First-principles data

Compound  Space group  System  experiment  Functional  Remark  Result
ScPdCoGa  F-43m, No. 216  -  -  r2SCAN  not the ground state  density 7.841 g/cm³; mean distance to the nearest neighbour 2.681 Å; lattice constant a 6.190 Å; mean distance from the Pd site to its 8 nearest neighbours 2.681 Å
AgCuTl2Te4  I-4, No. 82  -  -  r2SCAN  -  density 6.789 g/cm³; mean distance to the nearest neighbour 2.685 Å; lattice constant a 6.409 Å; lattice constant c 12.99 Å; mean distance from the Tl site to its 4 nearest neighbours 2.910 Å
Mg3AlSc2Cd2  Immm  -  -  r2SCAN  -  density 4.140 g/cm³; mean distance to the nearest neighbour 2.967 Å; lattice constant a 4.616 Å; lattice constant b 4.711 Å; lattice constant c 15.30 Å; mean distance from Mg to its 14 nearest neighbours 3.216 Å
Li4Mg3O5  R-3m, No. 166  -  -  r2SCAN  -  density 2.93 g/cm³; energy above competing phases 27 meV/atom; cohesive energy 4.59 eV/atom
ScCo4Au  F-43m, No. 216  -  -  r2SCAN  -  density 9.925 g/cm³; mean distance to the nearest neighbour 2.546 Å; lattice constant a 6.838 Å; mean distance from the Co site to its 6 nearest neighbours 2.417 Å
MnV2Se3  P63/mcm, No. 193  -  -  r2SCAN  -  density 5.75 g/cm³; energy above competing phases 14 meV/atom; cohesive energy 4.37 eV/atom
LaAuSc2Te6  Cmc21  -  -  r2SCAN  -  density 5.73 g/cm³; energy above competing phases 108 meV/atom; cohesive energy 4.03 eV/atom
TaAu2  I4/mmm, No. 139  -  -  r2SCAN+rVV10  -  density 18.63 g/cm³; energy above competing phases 123 meV/atom; cohesive energy 5.30 eV/atom; states at Fermi level 0.53 per eV per atom
In2O3  R-3  no spin  In2O3 (bcc, Ia-3): density = 7.18 g/cm³  r2SCAN+U  -  density 7.01 g/cm³
Si3As2S3  P21/c  -  -  r2SCAN+rVV10  -  density 3.05 g/cm³; energy above competing phases 30 meV/atom; cohesive energy 4.17 eV/atom
Ti6Mn9BeGa2  C2, No. 5  -  -  r2SCAN  -  density 5.93 g/cm³; cohesive energy 3.87 eV/atom; states at Fermi level 0.80 per eV per atom
amorphous Al55Sc35Si10 oxide  -  -  -  r2SCAN+rVV10  a learned potential made the glass  density 3.23 g/cm³